{"formula": "Rb2Pd3ThS6", "sg": "Fmmm", "xc": "r2SCAN+rVV10", "field gradient Vzz (Th) [×10²¹ V/m²]": -9.34, "field gradient's asymmetry (Th)": 0.27, "quadrupole coupling size (Th) [MHz]": 702, "highest NQR line (Th) [MHz]": 208}
{"formula": "Zn4Rh5Si", "sg": "P4/mmm", "xc": "DFT-r2SCAN", "field gradient Vzz (Si) [×10²¹ V/m²]": -1.00, "field gradient's asymmetry (Si)": 0.00}
{"formula": "VBiS2", "sg": "P-1", "xc": "DFT-r2SCAN", "field gradient Vzz (Bi) [×10²¹ V/m²]": 67.1, "field gradient's asymmetry (Bi)": 0.04, "quadrupole coupling size (Bi) [MHz]": 684, "highest NQR line (Bi) [MHz]": 114, "field gradient Vzz (V) [×10²¹ V/m²]": -5.23, "field gradient's asymmetry (V)": 0.37}
{"formula": "Pt3Pd3Mg2", "sg": "Pmmm", "xc": "DFT-r2SCAN", "field gradient Vzz (Mg) [×10²¹ V/m²]": -0.25, "field gradient's asymmetry (Mg)": 0.75, "quadrupole coupling size (Mg) [MHz]": 1.21, "highest NQR line (Mg) [MHz]": 0.334}
{"formula": "U2PS", "sg": "R-3m", "xc": "DFT-r2SCAN", "field gradient Vzz (P) [×10²¹ V/m²]": 1.12, "field gradient's asymmetry (P)": 0.00, "field gradient Vzz (S) [×10²¹ V/m²]": 0.04}
{"formula": "Ti3N2S", "sg": "P63/mmc", "xc": "DFT-r2SCAN", "field gradient Vzz (N) [×10²¹ V/m²]": -0.23, "field gradient's asymmetry (N)": 0.00, "quadrupole coupling size (N) [MHz]": 0.112, "highest NQR line (N) [MHz]": 0.084, "field gradient Vzz (S) [×10²¹ V/m²]": 3.77, "field gradient's asymmetry (S)": 0.00}
{"formula": "Ag3CaSr", "sg": "Cmcm", "xc": "DFT-r2SCAN", "field gradient Vzz (Sr) [×10²¹ V/m²]": 0.78, "field gradient's asymmetry (Sr)": 0.69, "quadrupole coupling size (Sr) [MHz]": 5.74, "highest NQR line (Sr) [MHz]": 0.919, "field gradient Vzz (Ca) [×10²¹ V/m²]": 0.39, "field gradient's asymmetry (Ca)": 0.88}
{"formula": "Al6Cd4PoO12", "sg": "I-43m", "xc": "DFT-r2SCAN", "field gradient Vzz (Po) [×10²¹ V/m²]": 0.00, "field gradient Vzz (O) [×10²¹ V/m²]": -4.29, "field gradient's asymmetry (O)": 0.37, "quadrupole coupling size (O) [MHz]": 2.65, "highest NQR line (O) [MHz]": 0.776}
{"formula": "MnNbF6", "sg": "P-1", "xc": "r2SCAN+U", "field gradient Vzz (Mn) [×10²¹ V/m²]": 1.81, "field gradient's asymmetry (Mn)": 0.33, "quadrupole coupling size (Mn) [MHz]": 14.4, "highest NQR line (Mn) [MHz]": 4.23, "field gradient Vzz (Nb) [×10²¹ V/m²]": -11.6, "field gradient's asymmetry (Nb)": 0.91}
{"formula": "VCr2S4", "sg": "C2/m", "xc": "DFT-r2SCAN", "field gradient Vzz (Cr) [×10²¹ V/m²]": 1.01, "field gradient's asymmetry (Cr)": 0.74, "quadrupole coupling size (Cr) [MHz]": 3.68, "highest NQR line (Cr) [MHz]": 2.00, "field gradient Vzz (V) [×10²¹ V/m²]": 1.29, "field gradient's asymmetry (V)": 0.98}
{"formula": "VFe2Zn", "sg": "P4/mmm", "xc": "DFT-r2SCAN", "field gradient Vzz (Zn) [×10²¹ V/m²]": -1.49, "field gradient's asymmetry (Zn)": 0.00, "quadrupole coupling size (Zn) [MHz]": 4.41, "highest NQR line (Zn) [MHz]": 1.32}
{"formula": "NaTlCaCl6", "sg": "P-31c", "xc": "r2SCAN+rVV10", "field gradient Vzz (Na) [×10²¹ V/m²]": 0.033, "field gradient's asymmetry (Na)": 0.00, "quadrupole coupling size (Na) [MHz]": 0.083, "highest NQR line (Na) [MHz]": 0.042, "field gradient Vzz (Tl) [×10²¹ V/m²]": 1.11, "field gradient's asymmetry (Tl)": 0.00}